Computed values

| formula | symmetry | system | functional | remark | result | experiment |
|---|---|---|---|---|---|---|
| monoclinic tungstia | P2₁/c, no. 14 | - | r2SCAN shifted to the HSE06 gap | - | n(589 nm, E ⊥ ab) 2.31; refractive index n_b at 589 nm 2.37; refractive index along the a axis at 589 nm 2.48 | refractive index = 2.3 |
| gold monofluoride | - | two-dimensional crystal, constrained to the TlF lattice | PBEsol | - | nearest-neighbor distance averaged over all atoms 2.088 Å; thickness between the outermost atoms 3.323 Å; Au-site bond length averaged over the 5 nearest neighbours 2.463 Å | - |
| Ga₅Ir₆Ti | Immm, no. 71 | - | r²SCAN | - | worst-axis resistivity scaling figure of merit ρ_0 × λ 34.8 ×10⁻¹⁶ Ω m² | - |
| In₃HfMg₂ | Cmmm, no. 65 | - | r²SCAN | - | real part ε_1 of the complex permittivity for 633 nm light -3.2; dielectric loss factor ε″ at 633 nm wavelength 33 | - |
| orthorhombic SiP | Cmc21 | self-trapped electron | r2SCAN+rVV10 | no self-trapped carrier was found | trapping energy E_trap 0.00 eV | - |
| magnesium selenite | Pnma, no. 62 | - | HSE06 | - | calculated smallest direct band-gap energy E_g,dir 5.92 eV | - |
| rhombohedral nickel(III) fluoride | R3̄c, no. 167 | - | HSEsol | - | magnetic moment 0.25 μ_B/atom | - |
| In₂Cu₂TeS₃ | C2, no. 5 | V_S center, Wyckoff position 4c at (0.25, 0.73, 0.73), growth conditions giving the defect its lowest formation energy | r2SCAN with HSE06 band edges | - | E_f(q = 0, E_F = E_VBM) 1.01 eV; E_f(q = -1, E_F = E_VBM) 2.50 eV; E_f(q = -2, E_F = E_VBM) 4.02 eV | - |
| Ga₅ZnCo₆ | Cmmm, no. 65 | - | r²SCAN | - | density of states at the Fermi energy 0.25 per eV per atom | - |
| AlCu₂Sr₂(231) surface | Immm, no. 71 | - | r²SCAN | - | surface energy 0.73 J/m^2 | - |
| K2Bi2O2SSe | P4mm | - | r2SCAN+D3(BJ) | without LO-TO splitting | highest phonon wavenumber at q = 0 (without LO–TO splitting) 434 cm^-1 | - |
| Sr4BiAsO | I4mm | - | r2SCAN+rVV10 | - | m_e* in the ab plane 0.22 m0; electron effective mass along c 0.98 m0 | - |
| Na2C2O4 | P21/c | - | HSE06 | - | calculated smallest direct band-gap energy E_g,dir 5.18 eV; calculated SOC-corrected band gap 5.18 eV | - |
| SrCo₃C₄O₁₂ | R3, no. 146 | - | r2SCAN+U | - | hull distance 34 meV atom⁻¹; crystallographic density D_x 3.94 g/cm^3 | - |
| CoMnB₂ | Pmc2₁, no. 26 | - | PBEsol | - | average volume per atom 7.8 Å^3/atom | - |
| orthorhombic lanthanum titanium trioxide | Pnma, no. 62 | - | r2SCAN+U | - | bulk modulus K 168 GPa | - |
| Zr5Mo | C2/m | - | r²SCAN | - | stiffness matrix element C44 34.3 GPa; stiffness matrix element C55 43.7 GPa; stiffness matrix element C66 38.9 GPa; stiffness matrix element C15 1.0 GPa; stiffness matrix element C25 2.2 GPa; stiffness matrix element C35 9.7 GPa | - |
| Ni₄Ca₃P₄ | Immm, no. 71 | - | r²SCAN | - | stiffness matrix element C11 226 GPa; stiffness matrix element C12 44.8 GPa; stiffness matrix element C13 92.2 GPa; stiffness matrix element C22 157 GPa; stiffness matrix element C23 74.2 GPa; stiffness matrix element C33 191 GPa | - |
| BaNpO2(PO4)·H2O | P21/c | (110) surface, ending in OH (out of BaO2PH) over H, H (out of NpO3H), O, OH (out of O2H), O (out of BaO), BaO (out of BaO3H), NpO3 (out of NpO3H), Np, P, BaOP (out of BaO2PH) and O | r²SCAN | - | slab ionization potential 4.11 eV; mean tensile surface stress (τ_11 + τ_22)/2 0.6 N/m | - |
| RuTi₂Si | Fm3̄m, no. 225 | - | r²SCAN | - | average volume per atom 14.6 Å^3/atom | - |
| AlLa₅Si₂ | I4/mcm, no. 140 | - | r²SCAN | metallic, and in good metals electrons carry most of the heat | B/G 1.86; longitudinal wave velocity 3.75 km s⁻¹; shear wave velocity 2.10 km s⁻¹; v_m 2.34 km s⁻¹; Debye temperature 225 K; theoretical minimum κ_L 0.46 W/(m K) | - |
| InAlZr₈ | P4/m, no. 83 | - | PBEsol | - | ΔH_f -0.19 eV per atom | - |
| CuRuSc₆ | I4/mmm, no. 139 | 99Ru Mössbauer effect | r²SCAN | - | isomer shift (IS) at the Ru site relative to Ru metal 0.18 mm/s; ruthenium nuclear quadrupole coupling e²Qq -0.27 mm/s; zz component of the Ru electric-field-gradient tensor in its principal axis system -3.51 ×10²¹ V/m²; η_Q(Ru) 0.00 | - |
| SnAgTeO₆ | C2/c, no. 15 | at a temperature of 300 K | r²SCAN | - | median mean free path of heat-carrying phonons 42 nm; κ-weighted median phonon speed 2.5 km s⁻¹; median heat-carrier lifetime 17 ps | - |